Simulation summary

According to r2SCAN, Nb₂W (I4/mmm, #139) has a unit-cell volume (6 atoms) of 103.3 Å³.
At the LDA level, gamma-CuI (F-43m) shows a volume of the unit cell of 202.6 Å³, a number of formula units Z of 4 and a volume per atom of 25.32 Å³.
At the SevenNet-0 (machine-learned potential) level, Cl₄H₈LiNa₃O₄ (C2/m, #12) shows a unit cell volume of 548.3 Å³ and a number of formula units Z of 2.
According to LAK, loellingite As₂Fe has a volume of the conventional unit cell (6 atoms) of 93.79 Å³.
At the PBE+D3(BJ) level, rock-salt GaTe (Fm-3m) shows a volume of the conventional unit cell (Z = 4) of 195.8 Å³.
According to PBEsol, Co₂Fe₅Ni₅ (C2/m, #12) has a volume of the unit cell (24 atoms) of 258.2 Å³.
According to r2SCAN, In3GaAs2Sb2 (Pmm2) has a unit cell volume (8 atoms) of 241.8 Å³ and a volume per atom of 30.22 Å³.
According to PBEsol, fluorite-type CoSi₂ has a unit cell volume (Z = 4) of 151.2 Å³ and a volume per atom of 12.60 Å³.
According to r2SCAN+rVV10, In₂LiSe₄Tl (R3̄m, #166) has a unit-cell volume (hexagonal axes) of 574.3 Å³ and a number of formula units Z of 3.
At the r2SCAN level, AsIn₂P (P3m1, #156) shows a unit cell volume of 325.1 Å³ and a number of atoms in the cell of 12.
According to EAM (force field), TaTi (P3m1, #156) has a unit cell volume of 106.5 Å³ and a number of formula units Z of 3.
According to r2SCAN+rVV10, BaGe₂N₂Sr₂ (P2₁/m, #11) has a cell volume of 325.4 Å³ and a number of atoms in the cell of 14.